According to r2SCAN+rVV10, C5H9Br4FeN2 (P21) has an electron effective mass me* along the c direction of 12 m₀.
At the r2SCAN level, hexagonal perovskite Ba3MgSb2O9 shows an ab-plane effective electron mass of 0.45 m₀ and an electron effective mass me* along the c direction of 0.39 m₀.
At the r2SCAN+rVV10 level, triclinic Pd4Te3Br4 (P-1) shows an electron effective mass at 6° from the a axis of 0.25 m₀, a me* at 9° from the ab-plane normal of 4.5 m₀ and an electron effective mass at 10° from the b axis of 12 m₀.
At the r2SCAN level, orthorhombic CaSc2SiN4 (Cmcm) shows an electron effective mass along a of 0.30 m₀, a b-axis electron effective mass of 0.57 m₀ and an electron effective mass me* along the c direction of 0.93 m₀.
According to r2SCAN+rVV10, hexagonal Eu(SH)I (P63mc) has an ab-plane effective electron mass of 0.62 m₀ and an electron effective mass me* along the c direction of 0.80 m₀.
At the r2SCAN+rVV10 level, orthorhombic Fr2PuO3 (Cmc21) shows an electron effective mass me* along the c direction of 31 m₀.
According to r2SCAN, monoclinic MgAl2B28 (Cm) has a b-axis electron effective mass of 0.42 m₀, a me* at 3° from the ab-plane normal of 0.85 m₀ and an electron effective mass at 3° from the a axis of 5.0 m₀.
According to r2SCAN, monoclinic TlGaP2S7 (C2) has an electron effective mass along a direction 21° from [10−1] of 0.97 m₀, a b-axis electron effective mass of 1.5 m₀ and an electron effective mass along a direction 4° from [101] of 2.2 m₀.
According to r2SCAN+rVV10, rhombohedral Rb3La3PuS8 (R-3m) has an ab-plane effective electron mass of 12 m₀.
According to r2SCAN+U, ZnCrAsO6 (P42nm) has an ab-plane effective electron mass of 2.3 m₀ and an electron effective mass me* along the c direction of 6.6 m₀.
According to r2SCAN, monoclinic Bi4O3(BO3)2 (P21/c) has an electron effective mass along a direction 9° from [101] of 0.61 m₀, an electron effective mass along a direction 9° from [10−1] of 1.2 m₀ and a b-axis electron effective mass of 1.8 m₀.
According to r2SCAN, orthorhombic Na2Se3 (Pnma) has an electron effective mass along a of 0.20 m₀, an electron effective mass me* along the c direction of 0.61 m₀ and a b-axis electron effective mass of 14 m₀.
According to r2SCAN+U+rVV10, monoclinic RbTlFe2I8 (C2/m) has a b-axis electron effective mass of 6.0 m₀, a me* at 12° from c of 13 m₀ and an electron effective mass at 12° from the normal to the bc plane of 35 m₀.
According to r2SCAN+rVV10, orthorhombic DyTmAg2Te4 (Cmm2) has an electron effective mass me* along the c direction of 0.36 m₀, a b-axis electron effective mass of 0.60 m₀ and an electron effective mass along a of 1.6 m₀.
At the r2SCAN+rVV10 level, monoclinic C20H10O2 (C2/c) shows a b-axis electron effective mass of 5.0 m₀ and an electron effective mass at 9° from the normal to the bc plane of 13 m₀.
According to r2SCAN+rVV10, triclinic C12H14O2S (P-1) has an electron effective mass along a direction 2° from [110] of 3.1 m₀, an electron effective mass along a direction 7° from [1−10] of 4.9 m₀ and an electron effective mass perpendicular to the ab plane of 24 m₀.
At the r2SCAN level, orthorhombic VAsO4 (Pnna) shows a b-axis electron effective mass of 2.2 m₀, an electron effective mass me* along the c direction of 2.7 m₀ and an electron effective mass along a of 2.9 m₀.
According to r2SCAN+U, rhombohedral HgCo(CO3)2 (R-3) has an ab-plane effective electron mass of 0.64 m₀ and an electron effective mass me* along the c direction of 5.3 m₀.
According to r2SCAN, KSn4(PO4)3 (R3c) has an ab-plane effective electron mass of 1.9 m₀ and an electron effective mass me* along the c direction of 1.4 m₀.
According to r2SCAN+rVV10, CsLiNd2Se4 (Cmcm) has an electron effective mass along a of 0.27 m₀, a b-axis electron effective mass of 0.80 m₀ and an electron effective mass me* along the c direction of 1.6 m₀.
According to r2SCAN+U, tetragonal BiCrHfO6 (P42nm) has an ab-plane effective electron mass of 0.94 m₀ and an electron effective mass me* along the c direction of 1.5 m₀.
According to r2SCAN, monoclinic Ba3YAl2O8 (P2/c) has an electron effective mass along a direction 10° from [101] of 1.2 m₀, a b-axis electron effective mass of 7.5 m₀ and an electron effective mass at 24° from the a axis of 9.7 m₀.
At the r2SCAN+rVV10 level, Li4ErTm3Te8 (R-3m) shows an ab-plane effective electron mass of 0.36 m₀ and an electron effective mass me* along the c direction of 0.52 m₀.
At the r2SCAN level, monoclinic La(SeO4)F (C2/m) shows a b-axis electron effective mass of 0.92 m₀, an electron effective mass along [10−1] of 3.7 m₀ and an electron effective mass along a direction 19° from [101] of 4.6 m₀.